DFT results

DFT (PBEsol) predicts that TiCu4Al3 (P4/mmm) has an incompressibility of 138 GPa. r2SCAN shifted to the HSE06 gap gives cubic RhLiO2 an E_onset (direct absorption, α = 10/μm) of 3.59 eV, a coefficient of direct absorption for 589 nm light of 0.00 per μm and a theoretical maximum power conversion efficiency of a 0.5 μm thick solar cell from direct absorption of 1.3 %. HSE06+D3(BJ) predicts that NSe2O (P-1) has a calculated band gap Eg of 1.67 eV. r2SCAN+rVV10 predicts that ordered Cs1.5Na0.5HgCl4 (P-3m1) has an atomic volume of 32.6 Å3/atom. DFT-LDA predicts that CuNCO (P2_1/m) (+0.75% biaxial strain parallel to (001)) (remark: doubtful) has a me* of 1.79 m_e. r2SCAN+U predicts that defect pyrochlore Fe2RbF6 (T = 300 K) has a cubic-to-harmonic force ratio in percent at classical thermal displacements of 23, a percent 4-phonon contribution to τ⁻¹ of heat-carrying phonons of 14 and a percentage contribution of tunneling to thermal conductivity of 44. r2SCAN meta-GGA predicts that the germanium (001)–zirconium nitride interface has an interface energy per unit area of 1.70 J m-2. HSE06 hybrid DFT gives potassium uranium neptunium sulfide (K2UNpS4) (P2/m) a calculated minimum direct band gap of 0.68 eV. r2SCAN meta-GGA gives Li5PuO5 (C2/m) an effective mass of holes at 2° to the c-axis of 10 m_e, an effective mass of holes in the b direction of 27 m_e and an effective mass of holes at 2° to the bc-plane normal of 30 m_e. DFT-LDA predicts that Sn2SiC (P3m1) (under uniaxial strain of -1% in the [0001] direction) has a lowest ω_opt(Γ) (< 0 if imaginary) of 59.43 cm-1. r2SCAN meta-GGA gives intermetallic ScNi2Al5 (Immm) an average partial charge on scandium by Bader partitioning of 1.60 e, an average partial charge on nickel by Bader partitioning of -3.91 e and an average partial charge on aluminum by Bader partitioning of 1.24 e. r2SCAN meta-GGA predicts that intermetallic Ca3Ru4Ga4 (I-43m) has a CIE L* of 78, a CIE 1976 a* coordinate of 3, a b* value of 15 and a C* value in CIELAB color space of 15. r2SCAN meta-GGA predicts that the (110) surface plane of intermetallic Y4AuAl12 (Im-3m) has a surface energy σ of 1.29 J m-2. r2SCAN meta-GGA predicts that TaNb6Ru (I4/mmm) has a Ta 5d projected DOS at the Fermi level (states/eV per Ta atom) of 0.91, a Nb 4d projected DOS at the Fermi level (states/eV per Nb atom) of 0.68 and a Ru 4d projected DOS at the Fermi level (states/eV per Ru atom) of 0.32. r2SCAN meta-GGA gives gold indium antimonide (Au4InSb2) (P-1) a N(EF) with SOC of 0.36 per eV per atom. r2SCAN+rVV10 with HSE06 band edges gives bismuth selenide (0001) [R-3m] with a potassium fluoride (100) [Fm-3m] overlayer a valence band discontinuity ΔEv (positive if higher in the film) of -1.79 eV. v2-sregTM gives intermetallic Sc2IrCo (Fm-3m) a calculated band gap Eg of 0.00 eV. r2SCAN meta-GGA gives intermetallic Ca3HfPd4 (P4/mmm) an unscreened Drude plasma frequency ħω_p of 4.12 eV, a lowest principal unscreened plasma frequency of 2.99 eV, a lowest-energy plasmon of 10.72 eV, a localized surface plasmon resonance quality factor −ε1/ε2 at 633 nm of 1.2, a solar absorptance of an opaque sample of 33 % and a T_lum (film thickness 10 nm) of 48 %. r2SCAN+rVV10 gives lanthanum antimonide (La2Sb) (I4/mmm) a reflection dip wavelength λ_dip of 440 nm and a reflectance at the dip of 37 %. r2SCAN+rVV10 gives O2SnF5 (C2) an effective density of states at the valence band edge at room temperature of 1.8e+21 cm⁻³, an energy separation to the next valence band of the same spin of 0.34 eV and a depth of the opposite-spin valence-band top below the VBM of 0.39 eV. r2SCAN+rVV10 predicts that ScTlGeI6 (P312) has an atomic volume of 40.2 Å3/atom. r2SCAN+rVV10 gives Sn3Te2S10 (P-1) a total magnetic moment per atom of 0.00 μ_B/atom. r2SCAN + spin-orbit coupling predicts that mobile holes (h⁺) in w-BAs has an absolute Seebeck coefficient S(T = 300 K) at doping level N = 1e+18 cm⁻³ of 356 μV/K, an absolute Seebeck coefficient S(T = 300 K) at doping level N = 1e+19 cm⁻³ of 178 μV/K and an absolute Seebeck coefficient S(T = 300 K) at doping level N = 1e+20 cm⁻³ of 76 μV/K. r2SCAN meta-GGA gives Hf4SiC2As (P-6m2) an enthalpy of formation of -0.99 eV per atom.